Simulation summary

tetragonal K$_{3}$As$_{6}$P (space group P4$_{1}$)
functional: r2SCAN+rVV10
net magnetic moment per f.u.: 0.00 μB

monoclinic Cr$_{3}$VNaO$_{8}$ (space group Cm)
functional: r²SCAN
remark: another spin order may be lower
total magnetic moment per formula unit: 8.00 μB

trigonal NiRuSrO$_{6}$ (space group P312)
functional: PBEsol
total magnetic moment: 1.98 μB/formula unit

hexagonal Sr$_{4}$O$_{3}$ (space group P6$_{3}$/mmc)
functional: r²SCAN
net magnetic moment: 0.00 μB per formula unit